DFT results

NbSr₂N₃ [No. 15], electrons by HSE06 with spin–orbit coupling -> S at carrier concentration 1e+18 cm⁻³ and T = 600 K -759 μV K⁻¹, S at carrier concentration 1e+19 cm⁻³ and T = 600 K -561 μV K⁻¹, S at carrier concentration 1e+20 cm⁻³ and T = 600 K -363 μV K⁻¹, S at carrier concentration 1e+21 cm⁻³ and T = 600 K -165 μV K⁻¹
cubic barium bismuth oxide [No. 225], holes by HSE06 with spin–orbit coupling -> S at carrier concentration 1e+18 cm⁻³ and T = 600 K -54 μV K⁻¹, S at carrier concentration 1e+19 cm⁻³ and T = 600 K 102 μV K⁻¹, S at carrier concentration 1e+20 cm⁻³ and T = 600 K 281 μV K⁻¹, S at carrier concentration 1e+21 cm⁻³ and T = 600 K 93 μV K⁻¹
Sr₄LaO₁₀B₃ [No. 8], holes by r2SCAN with spin–orbit coupling -> S at carrier concentration 1e+18 cm⁻³ and T = 600 K 772 μV K⁻¹, S at carrier concentration 1e+19 cm⁻³ and T = 600 K 574 μV K⁻¹, S at carrier concentration 1e+20 cm⁻³ and T = 600 K 375 μV K⁻¹, S at carrier concentration 1e+21 cm⁻³ and T = 600 K 177 μV K⁻¹
IrSnS [No. 14], holes by r2SCAN with spin–orbit coupling (remark: The undoped crystal's own electrons and holes change the coefficient by 10 μV/K or more up to 10¹⁹ per cm³ at 600 K and up to 10¹⁹ at 900 K, and the second set's often at heavier doping and lower temperature too. Those values hang on the gap, and on giving electrons and holes the same relaxation time. r2SCAN usually makes a gap too narrow. HSE06 gives these bands a gap of 0.70 eV) -> S at carrier concentration 1e+18 cm⁻³ and T = 600 K 146 μV K⁻¹, S at carrier concentration 1e+19 cm⁻³ and T = 600 K 275 μV K⁻¹, S at carrier concentration 1e+20 cm⁻³ and T = 600 K 137 μV K⁻¹, S at carrier concentration 1e+21 cm⁻³ and T = 600 K 53 μV K⁻¹
Ga₂SiS [No. 122], electrons by HSE06 with spin–orbit coupling -> S at carrier concentration 1e+18 cm⁻³ and T = 600 K -640 μV K⁻¹, S at carrier concentration 1e+19 cm⁻³ and T = 600 K -443 μV K⁻¹, S at carrier concentration 1e+20 cm⁻³ and T = 600 K -251 μV K⁻¹, S at carrier concentration 1e+21 cm⁻³ and T = 600 K -102 μV K⁻¹
ordered SrHf₀.₂₅Ti₀.₇₅O₃ [No. 65], electrons by r2SCAN with spin–orbit coupling -> S at carrier concentration 1e+18 cm⁻³ and T = 600 K -593 μV K⁻¹, S at carrier concentration 1e+19 cm⁻³ and T = 600 K -395 μV K⁻¹, S at carrier concentration 1e+20 cm⁻³ and T = 600 K -199 μV K⁻¹, S at carrier concentration 1e+21 cm⁻³ and T = 600 K -77 μV K⁻¹
SnHfO₃ [No. 148], holes by HSE06 with spin–orbit coupling -> S at carrier concentration 1e+18 cm⁻³ and T = 600 K 502 μV K⁻¹, S at carrier concentration 1e+19 cm⁻³ and T = 600 K 306 μV K⁻¹, S at carrier concentration 1e+20 cm⁻³ and T = 600 K 131 μV K⁻¹
Ga₁₃Nb₅ [No. 65], holes by r2SCAN with spin–orbit coupling (remark: The undoped crystal's own electrons and holes change the coefficient by 10 μV/K or more up to 10²¹ per cm³ at 300 K, up to 10²¹ at 600 K and up to 10²¹ at 900 K, and the second set's often at heavier doping and lower temperature too. Those values hang on the overlap, and on giving electrons and holes the same relaxation time. HSE06 gives these bands no gap) -> S at carrier concentration 1e+18 cm⁻³ and T = 600 K 22 μV K⁻¹, S at carrier concentration 1e+19 cm⁻³ and T = 600 K 22 μV K⁻¹, S at carrier concentration 1e+20 cm⁻³ and T = 600 K 22 μV K⁻¹, S at carrier concentration 1e+21 cm⁻³ and T = 600 K 21 μV K⁻¹
ordered Sr₂.₅Ca₀.₅AlO₄F [No. 42], holes by HSE06 with spin–orbit coupling -> S at carrier concentration 1e+18 cm⁻³ and T = 600 K 745 μV K⁻¹, S at carrier concentration 1e+19 cm⁻³ and T = 600 K 547 μV K⁻¹, S at carrier concentration 1e+20 cm⁻³ and T = 600 K 350 μV K⁻¹, S at carrier concentration 1e+21 cm⁻³ and T = 600 K 158 μV K⁻¹
Sc₃RbF₁₀ [No. 51], holes by HSE06 with spin–orbit coupling -> S at carrier concentration 1e+18 cm⁻³ and T = 600 K 794 μV K⁻¹, S at carrier concentration 1e+19 cm⁻³ and T = 600 K 596 μV K⁻¹, S at carrier concentration 1e+20 cm⁻³ and T = 600 K 397 μV K⁻¹, S at carrier concentration 1e+21 cm⁻³ and T = 600 K 192 μV K⁻¹
dolomite calcium magnesium dicarbonate [No. 148], electrons by HSE06 with spin–orbit coupling -> S at carrier concentration 1e+18 cm⁻³ and T = 600 K -679 μV K⁻¹, S at carrier concentration 1e+19 cm⁻³ and T = 600 K -481 μV K⁻¹, S at carrier concentration 1e+20 cm⁻³ and T = 600 K -286 μV K⁻¹, S at carrier concentration 1e+21 cm⁻³ and T = 600 K -120 μV K⁻¹
CuGa(SO4)2 [C2/m], holes by r2SCAN with spin–orbit coupling (remark: The holes are so heavy that they may hop rather than move in bands, which the calculation assumes) -> S at carrier concentration 1e+18 cm⁻³ and T = 600 K 821 μV K⁻¹, S at carrier concentration 1e+19 cm⁻³ and T = 600 K 623 μV K⁻¹, S at carrier concentration 1e+20 cm⁻³ and T = 600 K 424 μV K⁻¹, S at carrier concentration 1e+21 cm⁻³ and T = 600 K 221 μV K⁻¹
ZnMg₂F₆ [No. 58], electrons by HSE06 with spin–orbit coupling -> S at carrier concentration 1e+18 cm⁻³ and T = 600 K -506 μV K⁻¹, S at carrier concentration 1e+19 cm⁻³ and T = 600 K -310 μV K⁻¹, S at carrier concentration 1e+20 cm⁻³ and T = 600 K -133 μV K⁻¹
Ca₅P₈ [No. 12], electrons by HSE06 with spin–orbit coupling -> S at carrier concentration 1e+18 cm⁻³ and T = 600 K -629 μV K⁻¹, S at carrier concentration 1e+19 cm⁻³ and T = 600 K -432 μV K⁻¹, S at carrier concentration 1e+20 cm⁻³ and T = 600 K -239 μV K⁻¹, S at carrier concentration 1e+21 cm⁻³ and T = 600 K -71 μV K⁻¹
SnAg₂Se₂S [No. 36], electrons by HSE06 with spin–orbit coupling -> S at carrier concentration 1e+18 cm⁻³ and T = 600 K -318 μV K⁻¹, S at carrier concentration 1e+19 cm⁻³ and T = 600 K -144 μV K⁻¹, S at carrier concentration 1e+20 cm⁻³ and T = 600 K -47 μV K⁻¹
UO2(SeO3) [P21/m], holes by r2SCAN with spin–orbit coupling -> S at carrier concentration 1e+18 cm⁻³ and T = 600 K 736 μV K⁻¹, S at carrier concentration 1e+19 cm⁻³ and T = 600 K 537 μV K⁻¹, S at carrier concentration 1e+20 cm⁻³ and T = 600 K 340 μV K⁻¹, S at carrier concentration 1e+21 cm⁻³ and T = 600 K 152 μV K⁻¹
GaF₂ [No. 15], electrons by r2SCAN with spin–orbit coupling -> S at carrier concentration 1e+18 cm⁻³ and T = 600 K -512 μV K⁻¹, S at carrier concentration 1e+19 cm⁻³ and T = 600 K -316 μV K⁻¹, S at carrier concentration 1e+20 cm⁻³ and T = 600 K -138 μV K⁻¹
Rh₄MgCu₂S₈ [No. 166], electrons by HSE06 with spin–orbit coupling -> S at carrier concentration 1e+18 cm⁻³ and T = 600 K -589 μV K⁻¹, S at carrier concentration 1e+19 cm⁻³ and T = 600 K -392 μV K⁻¹, S at carrier concentration 1e+20 cm⁻³ and T = 600 K -203 μV K⁻¹, S at carrier concentration 1e+21 cm⁻³ and T = 600 K -63 μV K⁻¹
Be2GeSiAs4 [I-4], electrons by HSE06 with spin–orbit coupling -> S at carrier concentration 1e+18 cm⁻³ and T = 600 K -446 μV K⁻¹, S at carrier concentration 1e+19 cm⁻³ and T = 600 K -255 μV K⁻¹, S at carrier concentration 1e+20 cm⁻³ and T = 600 K -109 μV K⁻¹
AlGaZnTe₄ [No. 82], holes by HSE06 with spin–orbit coupling -> S at carrier concentration 1e+18 cm⁻³ and T = 600 K 576 μV K⁻¹, S at carrier concentration 1e+19 cm⁻³ and T = 600 K 379 μV K⁻¹, S at carrier concentration 1e+20 cm⁻³ and T = 600 K 193 μV K⁻¹, S at carrier concentration 1e+21 cm⁻³ and T = 600 K 68 μV K⁻¹
YAl3N4 [Cm], electrons by r2SCAN with spin–orbit coupling -> S at carrier concentration 1e+18 cm⁻³ and T = 600 K -425 μV K⁻¹, S at carrier concentration 1e+19 cm⁻³ and T = 600 K -233 μV K⁻¹, S at carrier concentration 1e+20 cm⁻³ and T = 600 K -82 μV K⁻¹
RbSmO2 [R-3m], holes by DFT-HSE06 -> S at carrier concentration 1e+18 cm⁻³ and T = 600 K 872 μV K⁻¹, S at carrier concentration 1e+19 cm⁻³ and T = 600 K 674 μV K⁻¹, S at carrier concentration 1e+20 cm⁻³ and T = 600 K 476 μV K⁻¹, S at carrier concentration 1e+21 cm⁻³ and T = 600 K 280 μV K⁻¹
Rb2SnCl6 [Fm-3m], holes by r2SCAN with spin–orbit coupling -> S at carrier concentration 1e+18 cm⁻³ and T = 600 K 791 μV K⁻¹, S at carrier concentration 1e+19 cm⁻³ and T = 600 K 592 μV K⁻¹, S at carrier concentration 1e+20 cm⁻³ and T = 600 K 394 μV K⁻¹, S at carrier concentration 1e+21 cm⁻³ and T = 600 K 198 μV K⁻¹
arsenopyrite-type RuAsS, holes by r2SCAN with spin–orbit coupling (remark: The undoped crystal's own electrons and holes change the coefficient by 10 μV/K or more up to 10¹⁹ per cm³ at 900 K, and the second set's often at heavier doping and lower temperature too. Those values hang on the gap, and on giving electrons and holes the same relaxation time. r2SCAN usually makes a gap too narrow. HSE06 gives these bands a gap of 1.51 eV) -> S at carrier concentration 1e+18 cm⁻³ and T = 600 K 772 μV K⁻¹, S at carrier concentration 1e+19 cm⁻³ and T = 600 K 574 μV K⁻¹, S at carrier concentration 1e+20 cm⁻³ and T = 600 K 377 μV K⁻¹, S at carrier concentration 1e+21 cm⁻³ and T = 600 K 186 μV K⁻¹
BeHgTe₂ [No. 122], electrons by HSE06 with spin–orbit coupling -> S at carrier concentration 1e+18 cm⁻³ and T = 600 K -601 μV K⁻¹, S at carrier concentration 1e+19 cm⁻³ and T = 600 K -405 μV K⁻¹, S at carrier concentration 1e+20 cm⁻³ and T = 600 K -221 μV K⁻¹, S at carrier concentration 1e+21 cm⁻³ and T = 600 K -77 μV K⁻¹
ordered SnSe₀.₂S₀.₈ [No. 12], holes by r2SCAN with spin–orbit coupling (remark: The undoped crystal's own electrons and holes change the coefficient by 10 μV/K or more up to 10¹⁹ per cm³ at 300 K, up to 10²⁰ at 600 K and up to 10²⁰ at 900 K, and the second set's often at heavier doping and lower temperature too. Those values, of which some even have their sign reversed, hang on the gap, and on giving electrons and holes the same relaxation time. r2SCAN usually makes a gap too narrow. HSE06 gives these bands a gap of 0.13 eV) -> S at carrier concentration 1e+18 cm⁻³ and T = 600 K -26 μV K⁻¹, S at carrier concentration 1e+19 cm⁻³ and T = 600 K 41 μV K⁻¹, S at carrier concentration 1e+20 cm⁻³ and T = 600 K 142 μV K⁻¹, S at carrier concentration 1e+21 cm⁻³ and T = 600 K 66 μV K⁻¹
farringtonite tribasic magnesium phosphate, electrons by HSE06 with spin–orbit coupling -> S at carrier concentration 1e+18 cm⁻³ and T = 600 K -495 μV K⁻¹, S at carrier concentration 1e+19 cm⁻³ and T = 600 K -299 μV K⁻¹, S at carrier concentration 1e+20 cm⁻³ and T = 600 K -125 μV K⁻¹
PbTiO4 [I41md], electrons by r2SCAN with spin–orbit coupling -> S at carrier concentration 1e+18 cm⁻³ and T = 600 K -576 μV K⁻¹, S at carrier concentration 1e+19 cm⁻³ and T = 600 K -380 μV K⁻¹, S at carrier concentration 1e+20 cm⁻³ and T = 600 K -195 μV K⁻¹, S at carrier concentration 1e+21 cm⁻³ and T = 600 K -72 μV K⁻¹
Sb2TeSe2 [R3m], holes by HSE06 with spin–orbit coupling -> S at carrier concentration 1e+18 cm⁻³ and T = 600 K 298 μV K⁻¹, S at carrier concentration 1e+19 cm⁻³ and T = 600 K 351 μV K⁻¹, S at carrier concentration 1e+20 cm⁻³ and T = 600 K 214 μV K⁻¹, S at carrier concentration 1e+21 cm⁻³ and T = 600 K 77 μV K⁻¹
PO2F [P212121], holes by HSE06 with spin–orbit coupling -> S at carrier concentration 1e+18 cm⁻³ and T = 600 K 840 μV K⁻¹, S at carrier concentration 1e+19 cm⁻³ and T = 600 K 642 μV K⁻¹, S at carrier concentration 1e+20 cm⁻³ and T = 600 K 444 μV K⁻¹, S at carrier concentration 1e+21 cm⁻³ and T = 600 K 247 μV K⁻¹
Pd₂KO₃ [No. 166], electrons by HSE06 with spin–orbit coupling -> S at carrier concentration 1e+18 cm⁻³ and T = 600 K -790 μV K⁻¹, S at carrier concentration 1e+19 cm⁻³ and T = 600 K -592 μV K⁻¹, S at carrier concentration 1e+20 cm⁻³ and T = 600 K -393 μV K⁻¹, S at carrier concentration 1e+21 cm⁻³ and T = 600 K -194 μV K⁻¹
silver(I) fluorosulfate (AgSO₃F) [No. 4], holes by r2SCAN with spin–orbit coupling (remark: The holes are so heavy that they may hop rather than move in bands, which the calculation assumes) -> S at carrier concentration 1e+18 cm⁻³ and T = 600 K 764 μV K⁻¹, S at carrier concentration 1e+19 cm⁻³ and T = 600 K 566 μV K⁻¹, S at carrier concentration 1e+20 cm⁻³ and T = 600 K 367 μV K⁻¹, S at carrier concentration 1e+21 cm⁻³ and T = 600 K 166 μV K⁻¹